Simulation summary

Within r2SCAN+SOC, the Ba2SrMg(110) surface (space group P4mm, tetragonal) (t_film = 15.0 Å) (remark: doubtful: it includes the strain energy of another functional's geometry) is found to have an E_surf of 0.37 J/m2.